First-principles data

monoclinic Ba1 Fe1 Ge2 (C2/m, monoclinic) was studied in r2SCAN, where its principal EFG component V_zz at the Ba site equals -2.27 ×10²¹ V/m², its EFG asymmetry parameter η at the Ba site equals 0.99, its magnitude of the Ba quadrupole coupling constant equals 13.0 MHz, its highest nuclear quadrupole resonance frequency of barium equals 7.47 MHz, its principal EFG component V_zz at the Fe site equals 3.74 ×10²¹ V/m² and its EFG asymmetry parameter η at the Fe site equals 0.73.